Simulation summary

compound & symmetry & functional & remark & volume of the unit cell (Z = 2) [Å³] \\
\hline
FrMnBr3 & P63/mmc & PBEsol & not the ground state & 322.7 \\